compound & symmetry & theory & result \\
\hline
ZrNbTe$_{4}$ (zirconium niobium telluride) & P2/m, No. 10 & r2SCAN+rVV10 & exfoliation energy 24.0 meV/Å^2; E$_{exfoliation}$ 102 meV/atom; monolayer density of states at the Fermi level 0.51 per eV per atom; monolayer work function 4.78 eV; layer thickness d (between outermost atomic centres) 3.64 Å \\
HfTe$_{2}$S$_{6}$ & C2/m, No. 12 & r2SCAN+rVV10 & exfoliation energy 16.3 meV/Å^2; E$_{exfoliation}$ 67 meV/atom; exfoliation energy for a more favorable stacking order 17.2 meV/Å^2 \\
HgAs2 & C2/m & r2SCAN+rVV10 & exfoliation energy 32.1 meV/Å^2; E$_{exfoliation}$ 223 meV/atom; ionisation energy I of the free-standing layer 4.93 eV \\
TaSe$_{5}$ (tantalum selenide) & Cmcm, No. 63 & r2SCAN+D4 & exfoliation energy 14.6 meV/Å^2; exfoliation energy per unit area without the van der Waals term 4.07 meV/Å^2 \\
Np2O2IBr & P4mm & r2SCAN+rVV10 & exfoliation energy 19.7 meV/Å^2; E$_{exfoliation}$ 53 meV/atom; vacuum level difference between the two sides of the monolayer 0.09 eV \\
RhBi$_{3}$Te (rhodium bismuth telluride) & P2$_{1}$/m, No. 11 & r2SCAN+rVV10 & exfoliation energy 36.2 meV/Å^2; E$_{exfoliation}$ 127 meV/atom; monolayer density of states at the Fermi level 0.40 per eV per atom; monolayer work function 4.24 eV; layer thickness d (between outermost atomic centres) 6.25 Å \\
ZnMn$_{3}$O$_{7}$·3H$_{2}$O & R$\bar{3}$, No. 148 & r2SCAN+U+rVV10 & exfoliation energy 52.3 meV/Å^2; E$_{exfoliation}$ 64 meV/atom; E$_{exf}$ (unrelaxed layer) 89.9 meV/Å^2; ionisation energy I of the free-standing layer 6.05 eV \\